Calculated properties

1. tetragonal BaLaFeTaO₆ (I-4, No. 82): PBEsol+DMFT largest lasting moment of a d shell in the paramagnet 3.811 μB, largest instantaneous moment of a d shell 3.841 μB
2. tetragonal MnZn₂CoSe₄ (P-42m, No. 111), +0.75% uniaxial strain parallel to [001]: PBEsol+DMFT largest lasting moment of a d shell in the paramagnet 4.688 μB, largest instantaneous moment of a d shell 4.720 μB